Calculated properties

compound	space group	method	effective DOS N_v (T = 300 K) [cm^-3]	energy offset ΔE to the next same-spin valence band [eV]	energy separation between the spin-up and spin-down valence-band maxima [eV]
MgTi3V5O16	P1	r2SCAN+U	9.7e+20	0.05	2.08
Ca3IrO6	#148	DFT-r2SCAN	8.4e+20	0.00	0.06
ZnV2O4	#1	r2SCAN+U	2.9e+20	0.05	0.13
Li2ScNpCl8	#10	r2SCAN+rVV10	4.2e+20	0.15	2.42
MgCrO3	#62	r2SCAN+U	7.1e+20	0.00	0.95
Li4ScCrO6	C2	r2SCAN+U	8.3e+20	0.42	0.46
CsSrCrO4	#11	r2SCAN+U	3.1e+20	0.02	2.47
K2CoP4O12	Cc	r2SCAN+U	3.9e+20	0.00	0.57
KNpTe2	R-3m	r2SCAN+rVV10	9.8e+18	0.10	1.11
Rb3LiPu2S6	C2/m	r2SCAN+rVV10	6e+19	0.02	0.78
Li4PdIrO6	#5	DFT-r2SCAN	3.2e+20	0.08	0.22
PbInVCl6	P312	r2SCAN+U+rVV10	1.2e+20	0.35	0.20
Tl2FePu3O12	C2/m	DFT-r2SCAN	3.4e+20	0.07	0.53
Zn2FeNpO6	#2	r2SCAN+U	1.8e+20	1.78	0.91
BaRuO4Cl	#2	DFT-r2SCAN	5.8e+20	0.00	1.24
Sr2SnVO6	#14	r2SCAN+U	4.3e+20	0.00	1.32